First-principles data

HfTiSi [P4/nmm]; r²SCAN; B$_0$: 144 GPa
Sc$_3$Cu$_8$Zn [R3m]; r²SCAN; B$_0$: 121 GPa
Ca$_4$Cu$_3$AuGa$_2$ [Cm]; PET-OMat-S (machine-learned potential); B$_0$: 51 GPa
Ta$_2$Ni$_3$PdAu$_2$ [Ibam], Ibam atomic arrangement with 50% mixed pairs; EAM (force field); B$_0$: 169 GPa
HgAt$_2$ [I-42d]; GGA-PBEsol; B$_0$: 11 GPa
Sr$_2$N$_2$Cl [C2/c]; GGA-PBEsol; B$_0$: 48 GPa
SrZn(CO$_3$)$_2$ [R-3]; r²SCAN; B$_0$: 96 GPa
La$_2$ScRh$_3$Ge$_4$ [P-4m2]; r²SCAN; B$_0$: 118 GPa
Nb$_2$WSe$_2$S$_4$ [Cm]; r2SCAN+rVV10; B$_0$: 52 GPa
RuRh$_2$Pt$_6$ [C2/m]; r²SCAN; B$_0$: 259 GPa
La3Pd3Ge [Imm2]; r²SCAN; B$_0$: 72 GPa
La$_5$Ge$_3$N [I4/mcm]; r²SCAN; B$_0$: 46 GPa
RbLiZnSe$_2$ [I-4m2]; GGA-PBEsol; B$_0$: 28 GPa
SrCu$_2$S$_2$ [I4/mmm]; r²SCAN; B$_0$: 77 GPa
VCr$_5$ [Cmmm]; r²SCAN; B$_0$: 116 GPa
Cu$_2$SnBi$_6$ [R-3m]; r2SCAN+rVV10; B$_0$: 43 GPa